First-principles data

Crystal, Symmetry, Functional, Remark, Magnetic moment per formula unit [μB]
InIrO6Sc, P-31c, r2SCAN, -, 0.00
Eu4MgSe2Te3, R3m, r2SCAN, another spin order may be lower, 28.0
L12 GeNi3, Pm-3m, PBE, -, 0.00
ReSe4Ti, P-6m2, LDA, -, 0.00
CaH4MgNi, P213, r²SCAN+rVV10, -, 0.00
Pr2Dy2Bi2O8BrCl, P4mm, HSE06, 4f moments left out, 0.00
Al8Fe4Lu, I4/mmm, r2SCAN, -, 6.82
PbPO3F, P31, r2SCAN, -, 0.00
CoCuGa2, Fm-3m, r2SCAN, -, 0.00
Ga2MnTi, P4/mmm, HSE06, -, 3.77
LiO6PbTaZn, R3, r²SCAN+rVV10, -, 0.00
La2CoGa7, P-4m2, PBE, -, 0.00
BaMnTe2, P4/nmm, r²SCAN+rVV10, -, 0.00
Ag3Cr2P2S10, Cm, r²SCAN+rVV10, the magnetic order is undecided, 0.00
MgNi4Y, F-43m, r2SCAN, the magnetic order is undecided, 0.47
B4KTa, P6/mmm, r2SCAN, -, 0.00
As2Ir2U, P4/nmm, r2SCAN, -, 0.00
Er2O2S, P-3m1, WC, other calculations of this phase find no net moment, 6.0
Al3Ga3Mn2, Cmm2, HSE06, another spin order may be lower, 6.16
Au2Co2Ta3, I4/mmm, r2SCAN, -, 0.00
InFeBr6, P-1, r²SCAN+rVV10, -, 0.00
CoIrAl2, P4/mmm, LDA, -, 0.08
TiTa2CrN4, R3m, r2SCAN, another spin order may be lower, 2.04
CsGe2I6In, R3, r²SCAN+rVV10, -, 0.00
MoNi2Rh, P4/mmm, v2-sregTM, another spin order may be lower, 0.90
Cs2F6NiTl, Fm-3m, r2SCAN, another spin order may be lower, 1.00
K4PdSn4, C2/c, r2SCAN, -, 0.00
Ba2Se4V, P21/m, PBEsol, -, 1.00
Co2La2Ni2P3, I-4m2, r2SCAN, -, 0.00
Cs2F6FeV, C2, r²SCAN+U, -, 0.00
MgGa5, P-62m, r2SCAN, -, 0.00
PtSe4V, C2/m, PBE+D3(BJ), another spin order may be lower, 1.22